Compound	Symmetry	Functional	Result	expt.
H2TeTl2	R-3m, rhombohedral	r2SCAN shifted to the HSE06 gap + SOC	refractive index for 589 nm light polarised normal to the c axis 3.87; refractive index n_c at 589 nm 3.52	-
C13H13NO2S	P21, monoclinic	r2SCAN+rVV10 shifted to the HSE06 gap	refractive index n_b at 589 nm 1.70; refractive index at 589 nm nearly parallel to a* 1.87; index of refraction at 589 nm for light polarized 4° from the c-axis 2.11	-
O8P2RbTa	C2/m, monoclinic	r2SCAN shifted to the HSE06 gap	refractive index n_b at 589 nm 1.68; index of refraction at 589 nm for light polarized 34° from the c-axis 1.68; index of refraction at 589 nm along a principal axis tilted 37° from a 1.71	-
Br2ClNaPb	Cmcm, orthorhombic	r2SCAN shifted to the HSE06 gap + SOC	refractive index n_a at 589 nm 2.21; refractive index n_b at 589 nm 2.12; refractive index n_c at 589 nm 2.28	-
Br2NbSe2	C2/m, monoclinic	r2SCAN+rVV10 shifted to the HSE06 gap	index of refraction at 589 nm for light polarized 41° from the c-axis 2.62; refractive index n_b at 589 nm 2.96; index of refraction at 589 nm along a principal axis tilted 19° from a 2.98	-
Ag7F31Zr6	R-3, rhombohedral	r2SCAN shifted to the HSE06 gap	refractive index for 589 nm light polarised normal to the c axis 1.68; refractive index n_c at 589 nm 1.69	-
AgF6GeK	P312, trigonal	r2SCAN shifted to the HSE06 gap	refractive index for 589 nm light polarised normal to the c axis 1.43; refractive index n_c at 589 nm 1.41	-
C11H13NO2	C2, monoclinic	r2SCAN+rVV10 shifted to the HSE06 gap	index of refraction at 589 nm along a principal axis tilted 25° from a 1.62; refractive index n_b at 589 nm 1.83; index of refraction at 589 nm for light polarized 55° from the c-axis 1.90	-
lammerite-beta (As2Cu3O8)	P21/c, monoclinic	r2SCAN shifted to the HSE06 gap	index of refraction at 589 nm for light polarized 12° from the c-axis 1.93; refractive index n_b at 589 nm 1.95; index of refraction at 589 nm along a principal axis tilted 15° from a 2.03	As2Cu3O8 (lammerite, P21/c): refractive index 1.9 (at 589 nm)
Li2SrGeSe4	I-42m	r2SCAN shifted to the HSE06 gap	refractive index for 589 nm light polarised normal to the c axis 2.47; refractive index n_c at 589 nm 2.42	-
CaGaO5Sb	C2/c, monoclinic	r2SCAN shifted to the HSE06 gap	index of refraction at 589 nm for light polarized 11° from the c-axis 1.83; index of refraction at 589 nm along a principal axis tilted 35° from a 1.84; refractive index n_b at 589 nm 1.86	-
Cs2Na2CeSe4	C2/m	r2SCAN+rVV10 shifted to the HSE06 gap	index of refraction at 589 nm for light polarized 6° from the c-axis 2.40; refractive index at 589 nm nearly parallel to a* 2.77; refractive index n_b at 589 nm 3.08	-
Br7SV3	Cm, monoclinic	r2SCAN+U+rVV10 shifted to the HSE06 gap	index of refraction at 589 nm for light polarized 38° from the c-axis 2.27; index of refraction at 589 nm along a principal axis tilted 38° from a 2.58; refractive index n_b at 589 nm 2.84	-
Cr4Cu3O24P6	P-1, triclinic	r2SCAN+U shifted to the HSE06 gap	index of refraction at 589 nm for light polarized 44° from the c-axis 1.82; index of refraction at 589 nm along a principal axis tilted 15° from a 1.88; refractive index at 589 nm in a direction 19° from the b axis 1.95	-
Ce3Rb4Se8U	R-3m, rhombohedral	r2SCAN+rVV10 shifted to the HSE06 gap	refractive index for 589 nm light polarised normal to the c axis 2.21; refractive index n_c at 589 nm 2.22	-
RbCuCl2F	I4/mcm	r2SCAN shifted to the HSE06 gap	refractive index for 589 nm light polarised normal to the c axis 1.84; refractive index n_c at 589 nm 1.93	-